{"formula": "NbVS5", "sg": "P2_1/m, no. 11", "case": "2D slab, 2 monolayers", "xc": "HSE06+D3(BJ)", "calculated band-gap energy [eV]": 0.00}
{"formula": "orthorhombic beryllium silicon nitride", "xc": "DD-RSH-CAM", "calculated band-gap energy [eV]": 7.51}
{"formula": "TiAuB", "sg": "Cmcm, no. 63", "xc": "HSE06", "calculated band-gap energy [eV]": 0.00}
{"formula": "Cd3AsIBr2", "sg": "Pm, no. 6", "xc": "HSE06", "calculated band-gap energy [eV]": 1.70}
{"formula": "carbon diselenide", "sg": "Pa-3, no. 205", "case": "under 1.5 GPa pressure", "xc": "mBJ", "calculated band-gap energy [eV]": 2.46}
{"formula": "CsTlZrF6", "sg": "P312, no. 149", "xc": "HSE06", "calculated band-gap energy [eV]": 6.26}
{"formula": "MgGaAlO4", "sg": "P4_122, no. 91", "xc": "HSE06", "calculated band-gap energy [eV]": 5.90}
{"formula": "rock-salt RbCl", "sg": "Fm-3m", "case": "on the r2SCAN+rVV10 structure", "xc": "HSE06", "calculated band-gap energy [eV]": 6.35, "experiment": "band gap 8.2 eV (NaCl type)"}